- Hg in 800 nm of Ga21In15N36, doped to 3e17 cm⁻³: HSE06 multiphonon and radiative capture in SRH statistics log10 of the SRH recombination lifetime -5.89 s
- Hg in Ga16In20N36 (400 nm thick, doping 4E17 cm-3): VASP (PBE+U) log10 of the SRH recombination lifetime -9.16 s
- Ca in Ga14In22N36 (800 nm thick, doping 4E17 cm-3): HSE06 multiphonon and radiative capture in SRH statistics log10 of the SRH recombination lifetime -9.42 s
- 20-nm-thick Ga20In16N36 containing Li–O pairs: HSE06 multiphonon and radiative capture coefficients in Shockley-Read-Hall statistics log10 of the SRH recombination lifetime -8.16 s
- 10-nm-thick Ga21In15N36 containing Li–O pairs: HSE06 multiphonon and radiative capture coefficients in Shockley-Read-Hall statistics log10 of the SRH recombination lifetime -7.69 s
- Be center in 4-nm-thick Ga17In19N36: HSE06 multiphonon and radiative capture coefficients in Shockley-Read-Hall statistics log10 of the SRH recombination lifetime -9.45 s
- Ca center in 10-nm-thick Ga24In12N36: HSE06 multiphonon and radiative capture coefficients in Shockley-Read-Hall statistics log10 of the SRH recombination lifetime -4.12 s